With r²SCAN, we obtain for CoSb2-type rhodium diphosphide a unit cell volume of 181.3 Å³ and a number of atoms in the cell of 12.

Calculations on orthorhombic iron digermanide (space group #69) with HSE yield a unit cell volume of 355.6 Å³ and a number of atoms in the cell of 24.

Calculations on trigonal Mn2TiS6 (space group #164) with r2SCAN+rVV10 yield a unit cell volume (9 atoms) of 167.3 Å³.

Calculations on cubic SnGe3Te4 (space group #221) with GGA-PBEsol yield a unit cell volume of 216.0 Å³, a number of formula units Z of 1 and a volume per atom of 27.00 Å³.